DFT results

[r²SCAN+U] Al2V2O7 [No. 15]: specific isochoric heat capacity cv at T = 298 K = 0.707 J g⁻¹ K⁻¹
[r²SCAN+rVV10 with HSE06 band edges] CaIn2P2(10-10) [P63/mmc] covered by ZnSe(110) [F-43m]: valence band offset Ev(ZnSe) − Ev(CaIn2P2) = -1.90 eV, conduction band offset Ec(ZnSe) − Ec(CaIn2P2) = -0.70 eV
[r²SCAN+SOC] Pt5In2 [Cccm], (010) surface, 12.2 Å film: work function = 4.84 eV
[r2SCAN] A15 Nb3Rh: phonon energy ħω below which 50% of the resistivity ρ(77 K) arises = 17 meV